1. gallium aluminum arsenide GaAl₄As₅ [R3m]: r2SCAN volume of the conventional unit cell (hexagonal axes) 685.8 Å³, number of formula units Z 3, volume per atom 22.86 Å³
2. ordered Cd₀.₅Zn₀.₅Te [P3m1]: bond-order (force field) volume of the conventional unit cell 122.8 Å³, number of atoms in the cell 4